Calculations on TaRu$_5$ (P4/mmm, #123) with WC yield a unit-cell volume of 84.99 Å³ and a number of formula units Z of 1.
With MACE-MPA-0 (machine-learned potential), we obtain for Cd$_8$Se$_3$STe$_4$ (Pm, #6) a unit-cell volume (16 atoms) of 527.0 Å³ and a volume per atom of 32.94 Å³.
Calculations on Ca$_4$Sn$_2$Se$_7$S (Pm, #6) with HSE06 yield a unit-cell volume of 361.4 Å³ and a number of atoms in the cell of 14.
Calculations on HfOCl2 (P21/m) with r2SCAN+rVV10 yield a unit-cell volume (Z = 2) of 162.4 Å³.
Calculations on LaY$_2$LuO$_6$ (P3m1, #156) with r²SCAN yield a unit-cell volume of 140.4 Å³ and a number of atoms in the cell of 10.
Calculations on alpha-GaAsO$_4$ with r²SCAN yield a unit-cell volume of 247.7 Å³ and a number of atoms in the cell of 18.
Calculations on TaMo$_6$Cr (Cm, #8) with MACE-MPA-0 (machine-learned potential) yield a unit-cell volume (48 atoms) of 748.5 Å³ and a volume per atom of 15.59 Å³.
Calculations on NiSn (C2/m, #12) with BEEF-vdW yield a unit-cell volume (16 atoms) of 275.6 Å³.
With OFR2, we obtain for Y$_4$InZn (P4/mmm, #123) a unit-cell volume (6 atoms) of 161.1 Å³ and a volume per atom of 26.86 Å³.
With PBEsol, we obtain for BaSrCo$_4$O$_8$ (P-3, #147) a unit-cell volume of 194.5 Å³, a number of formula units Z of 1 and a volume per atom of 13.89 Å³.
Calculations on rocksalt AgCl (Fm-3m, #225) with r²SCAN yield a unit-cell volume (Z = 4) of 170.1 Å³.
Calculations on BaLaCuO$_4$ (I4mm, #107) with PBEsol yield a unit-cell volume (14 atoms) of 191.4 Å³.
Calculations on PbGeTe$_2$ (R3m, #160) with r2SCAN+rVV10 yield a unit-cell volume (hexagonal axes) of 367.7 Å³ and a number of formula units Z of 3.
With optB88-vdW, we obtain for SnZnO$_2$ (P4mm, #99) a unit-cell volume (Z = 1) of 66.73 Å³.
Calculations on LaCoGeN (P4/nmm) with PET-OMat-S (machine-learned potential) yield a unit-cell volume (Z = 2) of 128.8 Å³.
With MACE-MPA-0 (machine-learned potential), we obtain for Hf2CrN3 (Immm) a unit-cell volume (Z = 2) of 129.3 Å³.
Calculations on fluorite-type BaCl$_2$ with PBE yield a unit-cell volume of 403.1 Å³ and a number of atoms in the cell of 12.
Calculations on CdZnC$_4$N$_4$S$_4$ (I-4, #82) with PET-OMAD-S (machine-learned potential) yield a unit-cell volume of 569.0 Å³ and a number of atoms in the cell of 28.
Calculations on BaSrZr$_2$O$_6$ (Cmcm, #63) with PBE yield a unit-cell volume of 586.3 Å³ and a number of formula units Z of 4.
Calculations on MnNiSn (P63/mmc) with LDA yield a unit-cell volume of 82.30 Å³ and a number of formula units Z of 2.
Calculations on MgTiB$_4$ (Immm, #71) with PET-MAD-S 1.6 (machine-learned potential) yield a unit-cell volume of 107.5 Å³, a number of atoms in the cell of 12 and a volume per atom of 8.956 Å³.
Calculations on Co$_2$GeS$_4$ (I-42m, #121) with PBEsol yield a unit-cell volume (14 atoms) of 250.6 Å³.
With optB88-vdW, we obtain for Li$_5$Pd (P-62m, #189) a unit-cell volume of 94.99 Å³, a number of formula units Z of 1 and a volume per atom of 15.83 Å³.
Calculations on Co$_3$AgCu$_3$ (I4mm, #107) with PET-OMat-S (machine-learned potential) yield a unit-cell volume (Z = 2) of 171.9 Å³.
With SevenNet-0 (machine-learned potential), we obtain for Mo$_4$Ag$_3$O$_{12}$ (Im-3, #204) a unit-cell volume of 481.2 Å³ and a number of atoms in the cell of 38.
With revTPSS, we obtain for GaAl$_4$ (R-3m, #166) a unit-cell volume (hexagonal axes) of 244.9 Å³, a number of atoms in the cell of 15 and a volume per atom of 16.33 Å³.
With PBE+D3(BJ), we obtain for In$_2$NCl (R3m, #160) a unit-cell volume (hexagonal axes) of 268.1 Å³, a number of atoms in the cell of 12 and a volume per atom of 22.34 Å³.
Calculations on AuCuO (Cmme) with PBE+U yield a unit-cell volume (12 atoms) of 192.1 Å³ and a volume per atom of 16.01 Å³.
With r²SCAN, we obtain for TaTiCo4Al10 (C2/m) a unit-cell volume of 442.8 Å³ and a number of atoms in the cell of 32.
Calculations on Li$_2$MgGeSe$_3$S (P1, #1) with PBEsol yield a unit-cell volume (Z = 1) of 185.2 Å³.
With r²SCAN, we obtain for Si$_3$GeO$_8$ (R-3, #148) a unit-cell volume (hexagonal axes) of 274.3 Å³ and a number of atoms in the cell of 36.
With PET-OMat-S (machine-learned potential), we obtain for Fe$_3$N$_2$ (Pnma, #62) a unit-cell volume of 174.1 Å³, a number of formula units Z of 4 and a volume per atom of 8.706 Å³.